DFT results

Q: What does DFT-PBEsol give for trigonal BaSb₂O₆ [P-31m, #162]?
A: The frequency of the lowest Γ-point optical mode (negative values denote imaginary frequencies) is 90.95 1/cm, the average lattice thermal conductivity at 300 K is 7.520 W/m-K, the phonon thermal conductivity perpendicular to the c-axis at 300 K is 9.413 W/m-K, the lattice contribution to the c-axis thermal conductivity at 300 K is 3.733 W/m-K and the lattice thermal conductivity (κxx + κyy + κzz)/3 at 300 K with one isotope per element is 7.568 W/m-K.

Task: estimate the EAM (force field) result for β-MgPd3 [Pm-3m] (remark: without LO-TO splitting).
Answer: ω_max(Γ) 345 1/cm